Calculated properties

HSEsol run on Sr3SbBr3 in Pm-3m finished: unit cell volume (7 atoms) = 257.3 Å³
DFT (PBEsol) run on W3Nb2 in I4/mmm finished: unit cell volume (10 atoms) = 163.1 Å³, volume per atom = 16.31 Å³
DFT (r2SCAN) run on LiBiO3 in P21/c finished: unit cell volume (40 atoms) = 540.0 Å³, volume per atom = 13.50 Å³
DFT (r2SCAN) run on bismuth(III) phosphate in P4/nbm finished: unit cell volume (Z = 2) = 141.6 Å³
OFR2 run on magnesium boronitride in P4/mmm finished: unit cell volume = 73.94 Å³, number of formula units Z = 1, volume per atom = 10.56 Å³
DFT (r2SCAN) run on rubidium scandium titanium nitride (RbSc2Ti3N6) in P3m1 finished: unit cell volume = 138.0 Å³, number of atoms in the cell = 12
DFT (r2SCAN) run on Fe-Co-Pd compound Fe2CoPd3 in P4/mmm finished: unit cell volume (Z = 1) = 81.39 Å³
DFT (PBEsol) run on Fe-Pd-Pt-Ni compound Fe6PdPt3Ni4 in P1 finished: unit cell volume (Z = 1) = 171.6 Å³